* YScAs2 (space group R-3m): r2SCAN meta-GGA elastic tensor component C11 160 GPa, elastic tensor component C12 43.6 GPa, elastic tensor component C13 54.9 GPa, elastic tensor component C33 148 GPa, elastic tensor component C44 69.5 GPa, elastic tensor component C14 16.4 GPa